DFT results

Within PBEsol+DMFT, IrRhNiAg [No. 35] is found to have an electronic heat capacity coefficient of 23.984 mJ/(mol K²).
MgCo₄As₂ [No. 136] was studied in DFT (r2SCAN), where its convex hull distance ΔE_hull equals 164 meV atom⁻¹, its cohesive energy per atom equals 3.87 eV per atom, its D(EF) equals 0.60 per eV per atom, its band value of the electronic specific heat coefficient equals 9.80 mJ/(mol K²) and its ρ_calc equals 7.29 g/cm^3.
CaMg7 [P-6m2] was studied in PET-OMAD-S (machine-learned potential), where its average linear thermal expansion coefficient at 300 K equals 24.87 ×10⁻⁶ K⁻¹, its Grüneisen parameter at 300 K equals 1.450, its Cp at 300 K equals 195.76 J/(mol K) and its entropy at 298.15 K equals 271.60 J/(mol K).
Within r2SCAN+rVV10, Ba₂AuP [No. 225] is found to have a vibrational entropy at 50 K of 44.0 J/(mol K), a vibrational entropy at 100 K of 94.8 J/(mol K), a vibrational entropy at 200 K of 158.0 J/(mol K), a vibrational entropy at 298 K of 196.4 J/(mol K), a vibrational entropy at 600 K of 265.6 J/(mol K) and a vibrational entropy at 1000 K of 316.4 J/(mol K).
Within DFT (r2SCAN), LaPt₄Zn₆ [No. 187] is found to have a convex hull distance ΔE_hull of 24 meV atom⁻¹, a cohesive energy per atom of 3.90 eV per atom, a D(EF) of 0.27 per eV per atom, a band value of the electronic specific heat coefficient of 7.0 mJ/(mol K²), a ρ_calc of 11.7 g/cm^3 and a ΔEf with SOC of -0.651 eV per atom.
wurtzite magnesium telluride (MgTe) was studied in DFT (r2SCAN), where its wavenumber of the lowest-lying optical phonon at the Brillouin zone centre (negative if imaginary) equals 41.86 cm-1, its average linear thermal expansion coefficient at 300 K equals 5.065 ×10⁻⁶ K⁻¹, its basal-plane linear expansion coefficient α⊥ at 300 K equals 5.792 ×10⁻⁶ K⁻¹, its Grüneisen parameter at 300 K equals 0.498, its Cp at 300 K equals 47.02 J/(mol K) and its entropy at 298.15 K equals 75.76 J/(mol K). As measured, MgTe (P63mc) has a standard entropy of 74.5 J/(mol K) (hexagonal, 298 K).
SrFeIrO₆ [No. 149] was studied in harmonic phonons (r2SCAN, with PBEsol+U's Born charges), where its upper edge divided by lower edge of the lowest-frequency gap in the r2SCAN phonon spectrum (set to 1 without a gap) equals 1.06, its DFT-r2SCAN zero point energy equals 68.0 meV atom⁻¹, its r2SCAN vibrational entropy at 298 K equals 176.4 J/(mol K) and its lattice specific heat at 298 K in the harmonic approximation (r2SCAN) equals 169.2 J/(mol K).
amorphous Al56Si44 oxide was studied in r2SCAN+rVV10 (remark: a learned potential made the glass), where its vibrational contribution to the entropy at 300 K equals 1.65 k_B per atom and its ZPE equals 97.4 meV atom⁻¹.
Within DFT (r2SCAN), Ta₁₃W₃ [No. 38] is found to have a convex hull distance ΔE_hull of 23 meV atom⁻¹, a cohesive energy per atom of 7.99 eV per atom, a D(EF) of 1.05 per eV per atom, a band value of the electronic specific heat coefficient of 39.7 mJ/(mol K²), a ρ_calc of 17.13 g/cm^3 and a ΔEf with SOC of -0.026 eV per atom.
Within DFT (r2SCAN), IrCuZn₂ [No. 59] is found to have a convex hull distance ΔE_hull of 25 meV atom⁻¹, a cohesive energy per atom of 3.70 eV per atom, a D(EF) of 0.26 per eV per atom, a band value of the electronic specific heat coefficient of 2.44 mJ/(mol K²), a ρ_calc of 12.25 g/cm^3 and a ΔEf with SOC of -0.195 eV per atom.
Within r2SCAN+rVV10, Pd₂Te₃ [No. 164] is found to have a heat capacity Cv at 50 K of 59.5 J/(mol K), a heat capacity Cv at 100 K of 100.0 J/(mol K), a heat capacity Cv at 200 K of 117.5 J/(mol K), a heat capacity Cv at 298 K of 121.5 J/(mol K), a heat capacity Cv at 600 K of 124.0 J/(mol K) and a heat capacity Cv at 1000 K of 124.5 J/(mol K).
MgZn3O4 [Cm] was studied in harmonic phonons in HSE06 (as a correction to r2SCAN's), where its lattice vibrational entropy at 298 K from HSE06 harmonic phonons equals 158.4 J/(mol K), its heat capacity at 298 K in the harmonic approximation (HSE06) equals 155.2 J/(mol K), its ω_upper/ω_lower of the lowest phonon gap (HSE06, 1 if none) equals 1, its highest Γ-point phonon frequency without LO-TO splitting (HSE06) equals 558 cm-1, its wavenumber of the largest imaginary mode at the HSE06 level (written as negative, 0 if absent) equals 0 cm-1 and its lowest HSE06 optical phonon frequency at Γ (negative if imaginary) equals 108 cm-1.